Computed values

With r2SCAN+rVV10, we obtain for Y5ScN6 (space group C2/m, monoclinic) a unit-cell volume (24 atoms) of 336.9 Å³.
Calculations on KNaTa2O6 (space group P4/mmm, tetragonal) with PBEsol yield a unit-cell volume (10 atoms) of 125.2 Å³.